First-principles data

Compound	Space group	Theory	Energy above the hull (EAH) [meV per atom]	Crystal binding energy relative to isolated atoms [eV/atom]	D(EF) [per eV per atom]	Bare electronic specific heat coefficient γ [mJ/(mol K²)]	Mass density [g/cc]
RuPdAs6	C2/m	r²SCAN	0.0	3.78	0.03	0.48	6.97